Simulation summary

compound; space group; system; functional; result
Ca3Pt4Al7; C2/m, monoclinic; -; r2SCAN; "abs. cross section per particle volume (small sphere in water, 400–700 nm) 21 μm²/μm³; abs. cross section per particle volume (small sphere in water, 700–1350 nm) 4.0 μm²/μm³"
AuScS2; R3m, rhombohedral; -; r2SCAN; "EFG Vzz (Sc) -0.107 ×10²¹ V/m²; Sc quadrupolar asymmetry parameter ηQ 0.00; absolute value of eQV_zz/h at the scandium nucleus 0.568 MHz; frequency of the uppermost Sc NQR line 0.122 MHz"
Cu2GaBS4; I-4, tetragonal; -; r2SCAN; atomic volume 16.2 Å³ per atom
Cu2MgSiTe3S; Cm, monoclinic; F atom occupying a S lattice site; r2SCAN+rVV10 with HSE06 band edges; "zero-phonon line energy E_ZPL for capture of a hole by the defect with charge 0 1.27 eV; Franck-Condon shift dFC for capture of a hole by a center of charge 0 0.66 eV; average vibrational quantum for hole capture by a center of charge 0 20 meV; HR factor S, lower limit (h⁺ capture, charge state 0) 32.4; classical NMP hole-capture barrier (initial charge state 0) 0.14 eV; free-to-bound emission peak (radiative hole capture, initial q = 0) 0.61 eV"